YGaAl2O6 (space group R3) / MACE-MPA-0 (machine-learned potential) / cell volume (hexagonal axes, Z = 3) 309.6 Å³
RbCuHfSe₃ (rubidium copper hafnium selenide) (space group No. 11) / r2SCAN+rVV10 / volume of the conventional unit cell (12 atoms) 306.6 Å³
BeAg2TiS4 (space group I-42m) / PET-OMAD-S (machine-learned potential) / unit-cell volume (16 atoms) 312.2 Å³
Nb5As6 (space group P63/mmc) / r²SCAN / unit cell volume (22 atoms) 400.4 Å³
Ta3Nb2VN6 (space group P3) / MACE-MPA-0 (machine-learned potential) / conventional cell volume (Z = 1) 132.0 Å³
magnesium metavanadate (MgV₂O₆) (space group No. 12) / r²SCAN / unit-cell volume 233.2 Å³ / number of atoms in the cell 18
calcia (CaO) (space group No. 194) / r2SCAN+rVV10 / cell volume 163.9 Å³ / number of formula units Z 6
211 MAX phase Ta₂AlC / LDA / unit cell volume (8 atoms) 110.7 Å³